{"compound": "Sc6Ir3RhSn2", "space_group": "I4mm", "method": "r²SCAN", "cell volume [Å³]": 451.0, "number of atoms in the cell": 24}
{"compound": "SrNb₂O₆ (strontium metaniobate)", "space_group": "#123", "method": "PBEsol", "cell volume (9 atoms) [Å³]": 122.5}
{"compound": "EuCs₂Cl₄", "space_group": "#139", "method": "r2SCAN+rVV10", "unit cell volume [Å³]": 528.5, "number of formula units Z": 2}
{"compound": "rock-salt titanium nitride", "method": "PBE", "unit-cell volume (8 atoms) [Å³]": 76.71}
{"compound": "BaY2S4", "space_group": "C2/m", "method": "r2SCAN+rVV10", "volume of the conventional unit cell (28 atoms) [Å³]": 726.0}
{"compound": "InAl5P3Sb3", "space_group": "P3m1", "method": "PBEsol", "cell volume (12 atoms) [Å³]": 304.5}
{"compound": "IrZnF₇", "space_group": "#2", "method": "r²SCAN", "unit cell volume [Å³]": 277.0, "number of atoms in the cell": 18}
{"compound": "ordered NaBr₀.₅Cl₀.₅", "space_group": "#166", "method": "PBE", "unit cell volume (hexagonal axes) [Å³]": 303.0, "number of atoms in the cell": 12}
{"compound": "PdPtGeSi", "space_group": "#31", "method": "MACE-MPA-0 (machine-learned potential)", "unit cell volume (Z = 2) [Å³]": 126.0}
{"compound": "InAl₅PAs₅", "space_group": "#146", "method": "PBEsol", "unit cell volume (hexagonal axes) [Å³]": 837.5, "number of atoms in the cell": 36, "volume per atom [Å³]": 23.26}
{"compound": "CrSiSe₃", "space_group": "#148", "method": "rev-vdW-DF2", "unit cell volume (hexagonal axes) [Å³]": 653.3, "number of atoms in the cell": 30}
{"compound": "Hf₂SrBaO₆", "space_group": "#25", "method": "PBE", "cell volume [Å³]": 146.0, "number of atoms in the cell": 10}